Computed values

compound & symmetry & theory & result \\
\hline
Ba3Sr2Mg2Au4 & P-3m1, trigonal & r²SCAN+rVV10 & cell volume 379.1 Å³; number of atoms in the cell 11 \\
MgAu2Bi & P4/mmm, tetragonal & DFT (r2SCAN) & conventional cell volume 83.42 Å³; number of formula units Z 1 \\
Sc2InN3 & Immm, orthorhombic & PET-OMat-S (machine-learned potential) & cell volume 144.3 Å³; number of formula units Z 2 \\
AlTaO4 & P1 & DFT-PBEsol & cell volume 244.8 Å³; number of formula units Z 4 \\
alpha-Si3N4 & P31c, trigonal & GFN1-xTB (tight binding) & conventional cell volume 320.0 Å³; number of formula units Z 4 \\
KIn5S8 & C2/m, monoclinic & DFT (r2SCAN) & unit cell volume (Z = 2) 670.9 Å³ \\
ScPdAu2 & P4/mmm & DFT-PBEsol & unit cell volume 67.20 Å³; number of formula units Z 1 \\
GeBiGaTe4 & C2/m, monoclinic & r²SCAN+rVV10 & volume of the unit cell (28 atoms) 838.2 Å³ \\
Sr2MnO3Cl & P4/nmm, tetragonal & PBE+U & unit cell volume 230.0 Å³; number of formula units Z 2 \\
Ca2NbO4 & I4/mmm, tetragonal & MACE-MPA-0 (machine-learned potential) & unit cell volume (14 atoms) 195.6 Å³; volume per atom 13.97 Å³ \\
Ag2SnTeSe2 & Cc, monoclinic & r²SCAN+rVV10 & cell volume (24 atoms) 697.2 Å³ \\
KMgRhCl6 & P312, trigonal & PET-OMAD-S (machine-learned potential) & volume of the unit cell 234.9 Å³; number of atoms in the cell 9; volume per atom 26.10 Å³ \\
RhCo4 & R-3m, rhombohedral & PET-OMat-S (machine-learned potential) & volume of the unit cell (hexagonal axes, Z = 3) 175.7 Å³; volume per atom 11.71 Å³ \\
YCu9In2 & R-3m, rhombohedral & DFT (r2SCAN) & cell volume (hexagonal axes) 520.9 Å³; number of atoms in the cell 36; volume per atom 14.47 Å³ \\
CdHg4STe4 & Imm2, orthorhombic & PET-OMat-S+D3(BJ) (machine-learned potential) & volume of the conventional unit cell 658.8 Å³; number of formula units Z 2 \\
Ti2TaAlC2 & P63/mmc & DFT-PBEsol & cell volume V 153.1 Å³; number of atoms in the cell 12 \\
NaCl-type HfC & - & PET-OMAD-S (machine-learned potential) & volume of the conventional unit cell 97.99 Å³; number of formula units Z 4; volume per atom 12.25 Å³ \\
Nb3Te4 & P63/m & DFT-PBE & volume of the conventional unit cell 367.3 Å³; number of formula units Z 2 \\
BaPdAgGa & R3m & HISS+SOC & volume of the unit cell (hexagonal axes) 305.1 Å³; number of atoms in the cell 12 \\
MnCr2O6 & P42/mnm, tetragonal & r²SCAN+U & cell volume V (18 atoms) 169.4 Å³ \\
In6As5N & P31m, trigonal & GFN1-xTB (tight binding) & cell volume V (12 atoms) 306.2 Å³; volume per atom 25.52 Å³ \\
InGa4P2N2Sb & Imm2 & DFT (r2SCAN) & unit-cell volume (20 atoms) 368.8 Å³ \\
SbAtBr2 & C2/m, monoclinic & r²SCAN+rVV10 & volume of the unit cell 598.9 Å³; number of atoms in the cell 16 \\
CsZn4P3 & R-3m, rhombohedral & DFT-PBEsol & unit cell volume (hexagonal axes, Z = 3) 497.8 Å³ \\